Calculated properties

AgIn6Sn2 (C2/m); r2SCAN; imaginary dielectric function ε2 (interband only) at 0.5 eV 180; imaginary dielectric function ε2 (interband only) at 0.75 eV 111; imaginary dielectric function ε2 (interband only) at 1 eV 68; imaginary dielectric function ε2 (interband only) at 1.25 eV 48; imaginary dielectric function ε2 (interband only) at 1.5 eV 35; imaginary dielectric function ε2 (interband only) at 2 eV 22